Calculated properties

Cu₂In₂Mg (Pmmn) was studied in r2SCAN, where its C_abs/V of a small sphere in water (400–700 nm) equals 12 μm²/μm³ and its C_abs/V of a small sphere in water (700–1350 nm) equals 4.8 μm²/μm³.
Fe₂NiW (P4/mmm) (at 5 GPa) was studied in r2SCAN, where its lowest ω_opt(Γ) (< 0 if imaginary) equals 164.2 1/cm.
Within r2SCAN, Mo₇Ta (Pmmm) is found to have a calculated E_gap with SO coupling of 0.00 eV.
Ba4CoRe2O12 (R-3m) was studied in r2SCAN+U, where its magnetic moment on the cobalt atom equals 2.65 μ_B.
The (0 1 0) face of AgSr₂Zn (Amm2) (4.5 Å film) was studied in PBEsol, where its surface energy γ equals 0.58 J/m^2.
YPd4In6 (I-42m) was studied in r2SCAN, where its number of electrons in occupied 4d states per Y atom equals 1.9, its Y 4d-band center vs. EF (occupied states) equals -2.16 eV, its number of electrons in occupied 4d states per Pd atom equals 9.3, its Pd 4d-band center vs. EF (occupied states) equals -3.31 eV, its number of electrons in occupied 5s states per In atom equals 1.2 and its In 5s-band center vs. EF (occupied states) equals -5.46 eV.
AgNbS₂ (P6₃/mmc) was studied in r2SCAN, where its electric field gradient Vzz at S equals 3.76 ×10²¹ V/m², its asymmetry parameter of the electric field gradient at S equals 0.00, its abs(CQ) for S equals 6.31 MHz and its maximum sulfur nuclear quadrupole resonance (NQR) frequency equals 3.15 MHz.
Within r2SCAN+rVV10, RbOsOCl4 (C2/m) is found to have an energy above the hull (EAH) of 19 meV/atom, a cohesive energy of 3.79 eV atom⁻¹, a ρ_calc of 4.48 g/cm3 and a formation energy per atom including spin-orbit coupling of -1.287 eV atom⁻¹.
Within PBE0, of the electrons alone, at long wavelengths, Cs₂KO₈Rb₃Ta₂ (P1) is found to have a birefringence Δn of 0.009 and a refr. index of 1.596.
Within r2SCAN+rVV10, the orthorhombic ZrPtGe (001)/hexagonal WSe₂ (0001) interface is found to have a minimum distance across the interface d_min of 2.60 angstrom and a dipole-induced potential shift at the interface of 0.35 eV.
Within r2SCAN, Pd₃Zn (I4/mmm) is found to have an ε′(633 nm) of -11 and an ε2 at 633 nm of 20.
Within HSE06, CaMn₂O₆Sr (Cmmm) is found to have a calculated Eg of 2.04 eV.
Within AM05, As₂Mg₂O₈Sr (R-3) (remark: doubtful: it includes the strain energy of another functional's geometry) is found to have an E_form of -1.99 eV atom⁻¹.
Within HSE06+D3, an ultrathin sheet of GeS₂Se₂Sn (Cm) (2 layers) is found to have an energy of cleavage of 0.24 J/m^2.
Ba₂Nb₅O₉ (P4/mmm) was studied in r2SCAN, where its unscreened plasma frequency equals 3.1 eV, its ⟨v_F²⟩^(1/2) equals 0.58 ×10⁶ m/s, its logarithmic moment ωln of the Eliashberg function equals 33 meV, its α²F(ω)/ω-weighted RMS phonon energy equals 42 meV, its electron-phonon coupling constant λ times mean square phonon energy equals 360 meV² and its phonon energy at which the cumulative electron-phonon coupling λ(ω) reaches half its total equals 32 meV.
F on O's site in Li5AlO4 (Pbca) (site 8c at 0.23 0.24 0.75, in the growth that favours it most) was studied in r2SCAN with HSE06 band edges, where its energy of formation for net charge +1 with the electron chemical potential at the VBM equals -3.30 eV, its energy of formation for net charge 0 with the electron chemical potential at the VBM equals 2.34 eV and its energy of formation for net charge -1 with the electron chemical potential at the VBM equals 8.03 eV.
Within r2SCAN, Ba₂Cu₃CmO₆ (P4/mmm) is found to have a formation energy per atom including spin-orbit coupling of -2.054 eV atom⁻¹ and a density of states at the Fermi level with spin-orbit coupling of 0.15 per eV per atom.
Within HSE06+D3, ZrTiSnS6 (R3) is found to have an a-axis length of 6.196 angstrom, a c-axis lattice parameter of 18.04 angstrom, a ρ_calc of 3.739 g/cm3 and an average nearest-neighbor distance of 2.461 angstrom.
S₄VW (Amm2) was studied in rVV10 (remark: without LO-TO splitting), where its highest phonon wavenumber at q = 0 (without LO–TO splitting) equals 410 1/cm.
The (0 0 1) face of Bi₂CsLi₃Mg₃Se₂ (I-4m2) was studied in r2SCAN+rVV10, where its surface energy γ equals 0.30 J/m^2.
Within r2SCAN, the (1 0 0) face of Al₂ScY (P4/mmm) (top layer a half layer of Al, then YSc) is found to have a half the trace of the surface stress tensor (tensile positive) of 0.9 N/m.
CaCu₄EuMg₄ (P-1) was studied in PET-OMat-S (machine-learned potential) (remark: without LO-TO splitting), where its highest phonon wavenumber at q = 0 (without LO–TO splitting) equals 242 1/cm.
LiCaSb (Pnma) (at 300 K) was studied in r2SCAN, where its κL along a equals 4.2 W/(m·K), its κL,b equals 4.3 W/(m·K) and its lattice thermal conductivity along [001] equals 2.9 W/(m·K).
Within r2SCAN+rVV10 shifted to the HSE06 gap, ClFO₂S (Pca2₁) is found to have a refractive index na at 589 nm of 1.60, a nb(589 nm) of 1.55 and a real part of the refractive index for E ∥ c at 589 nm of 1.64.